Computed values

According to r2SCAN meta-GGA, Ti3Au2Ga3 (Immm) has a DOS(E_F) (with SOC) of 0.59 per eV per atom.
According to r2SCAN meta-GGA, orthorhombic Sn₂Ba₅ (No. 72) has a DOS(E_F) (with SOC) of 0.18 per eV per atom.
At the r2SCAN meta-GGA level, hexagonal Al₃Au₃Mn₂ (No. 193) shows a DOS(E_F) (with SOC) of 0.29 per eV per atom.
According to r2SCAN+rVV10, orthorhombic InAgSbSe₄ (No. 74) has a DOS(E_F) (with SOC) of 0.37 per eV per atom.
At the r2SCAN+rVV10 level, PbZr4S8 (R-3m) shows a DOS(E_F) (with SOC) of 0.42 per eV per atom.
At the r2SCAN meta-GGA level, tetragonal Pt₉CrV₂ (No. 123) shows a DOS(E_F) (with SOC) of 0.90 per eV per atom and a binding energy per atom relative to free atoms (SOC included) of 5.38 eV atom⁻¹.
According to r2SCAN meta-GGA, tetragonal Sn₂AlAgBa (No. 119) has a DOS(E_F) (with SOC) of 0.22 per eV per atom.
According to r2SCAN meta-GGA, tetragonal Pd₉Cr₂Te (No. 123) has a DOS(E_F) (with SOC) of 1.14 per eV per atom.
At the r2SCAN meta-GGA level, LaAuZnGe2 (I-4m2) shows a DOS(E_F) (with SOC) of 0.25 per eV per atom.
According to r2SCAN meta-GGA, monoclinic Sn₃BaGe (No. 8) has a DOS(E_F) (with SOC) of 0.36 per eV per atom.
According to r2SCAN+rVV10, orthorhombic IrCa₂Ba (No. 63) has a DOS(E_F) (with SOC) of 0.62 per eV per atom.
According to r2SCAN+rVV10, monoclinic Pt₂Ba₆Br₃Cl (No. 12) has a DOS(E_F) (with SOC) of 0.42 per eV per atom.